FePd12Sb3 in P4/mmm by r2SCAN meta-GGA → V/N 16 A^3/atom
Mg2ZnO3 in Cc, monoclinic by r2SCAN meta-GGA → elastic modulus c44 40.3 GPa, elastic modulus c55 41.2 GPa, elastic modulus c66 59.6 GPa, elastic modulus c15 26.6 GPa, elastic modulus c25 -27.4 GPa, elastic modulus c35 -0.7 GPa
SrPdCuAs2 in P4/nmm, tetragonal by r2SCAN meta-GGA → ρλ product along the least favorable axis 21.6 ×10⁻¹⁶ Ω m²
K2Ti4O9 in C2/m, (100) surface by r2SCAN meta-GGA → VBM depth below vacuum 4.4 eV
BaCu6P4 in I4/mmm, tetragonal by r2SCAN meta-GGA → B0 92 GPa
La2OTe2 in Ibam, orthorhombic by r2SCAN+rVV10 → avg. Bader vol. (La) 21.7 Å^3, avg. Bader vol. (O) 12.8 Å^3, avg. Bader vol. (Te) 42.0 Å^3
Ca3SbO in Pm-3m, (100) surface by r2SCAN+rVV10 → surface formation energy 0.4 J/m2
Nb2S9 in P-1, triclinic by r2SCAN+rVV10 and r2SCAN → Fröhlich α (electrons) 0.494, Eb (electron polaron) 12 meV, electron-polaron mass m_pol 1.7 m_e, Fröhlich polaron coupling constant for holes 0.609, Eb (hole polaron) 14 meV, polaron-renormalised hole mass 2.4 m_e
ScCr2Co in Pmma, orthorhombic by r2SCAN meta-GGA → ΔHf -0.1 eV per atom
Ta3NbAs4Se4 in Pm, monoclinic by MACE-MPA-0 (machine-learned potential) (remark: doubtful: it relaxed to a cell whose proportions differ from the given one's by over 8%; without LO-TO splitting) → highest-frequency Γ mode without LO–TO splitting 216 cm^-1
Ti3Al in P63/mmc, at 300 K by r2SCAN meta-GGA (remark: metallic, and in good metals electrons carry most of the heat; the lattice part leaves out scattering by electrons, so may be too high) → electronic thermal conductivity LσT at 300 K (Wiedemann–Franz) 14 W m⁻¹ K⁻¹, lattice thermal conductivity (κl) along [100] 14 W m⁻¹ K⁻¹, κL along b 14 W m⁻¹ K⁻¹, phonon thermal conductivity parallel to c 23 W m⁻¹ K⁻¹
Cs2AuCl in Cmcm by PET-MAD-S 1.6 (machine-learned potential) (remark: without LO-TO splitting) → highest-frequency Γ mode without LO–TO splitting 133 cm^-1
GaAsSb (43.75% Sb)/InGaAs (43.75% In) heterojunction, (001) orientation, at the in-plane lattice constant of InP by HSE06+SOC → ΔEc (In0.4375Ga0.5625As relative to GaAs0.5625Sb0.4375) -0.392 eV, ΔEv (GaAs0.5625Sb0.4375 relative to In0.4375Ga0.5625As) 0.329 eV, calculated Eg(GaAs0.5625Sb0.4375) 0.690 eV, calculated Eg(In0.4375Ga0.5625As) 0.627 eV
Hf2Co3Zn in R-3m, rhombohedral by r2SCAN meta-GGA → imaginary part of the interband dielectric function at 3 eV 16, imaginary part of the interband dielectric function at 5 eV 7.8
TiMoFe2As4 in Pm, monoclinic by DFT (PBEsol) → N(E) within ~0.2 eV of EF 0.812 states/eV per atom, spin polarization around the Fermi energy -8.30 %, max. atomic spin moment ms 1.900 μ_B
TaNi6Cu5 in P2/m, monoclinic by r2SCAN meta-GGA → imaginary part of the interband dielectric function at 3 eV 12, imaginary part of the interband dielectric function at 5 eV 7.8